Calculated properties

At the PET-OMAD-S (machine-learned potential) level, B7PAs2Sb4 (R3m) shows a volume of the unit cell (hexagonal axes, Z = 3) of 658.3 Å³.